Simulation summary

Within r2SCAN with spin–orbit coupling, Ag2MgSnS4 (silver magnesium tin sulfide) (P-42m, no. 111) (remark: The undoped crystal's own electrons and holes change the coefficient by 10 μV/K or more up to 10¹⁹ per cm³ at 900 K, and the second set's often at heavier doping and lower temperature too. Those values hang on the gap, and on giving electrons and holes the same relaxation time. r2SCAN usually makes a gap too narrow. HSE06 gives these bands a gap of 1.58 eV) is found to have an undoped electrical conductivity over relaxation time along the a axis at 600 K of 0.00087 ×10¹⁸ per Ω m s, an undoped electrical conductivity over relaxation time along the a axis at 900 K of 0.035 ×10¹⁸ per Ω m s, an undoped electrical conductivity over relaxation time along the c axis at 600 K of 0.00071 ×10¹⁸ per Ω m s and an undoped electrical conductivity over relaxation time along the c axis at 900 K of 0.029 ×10¹⁸ per Ω m s.
Within r2SCAN with spin–orbit coupling, CaYCuTe2Se (Cmcm, no. 63) (remark: The undoped crystal's own electrons and holes change the coefficient by 10 μV/K or more up to 10¹⁹ per cm³ at 900 K, and the second set's often at heavier doping and lower temperature too. Those values hang on the gap, and on giving electrons and holes the same relaxation time. r2SCAN usually makes a gap too narrow. HSE06 gives these bands a gap of 1.01 eV) is found to have a 600 K conductivity-to-relaxation-time ratio (undoped) of 0.0042 ×10¹⁸ per Ω m s and a 900 K conductivity-to-relaxation-time ratio (undoped) of 0.073 ×10¹⁸ per Ω m s.
Within r2SCAN with spin–orbit coupling, beta-GaS (P63/mmc, no. 194) is found to have a 900 K conductivity-to-relaxation-time ratio (undoped) of 8.8e-05 ×10¹⁸ per Ω m s.
Within HSE06 with spin–orbit coupling, ZrS3 (zirconium sulfide) (Cmcm, no. 63) is found to have a 900 K conductivity-to-relaxation-time ratio (undoped) of 0.00010 ×10¹⁸ per Ω m s.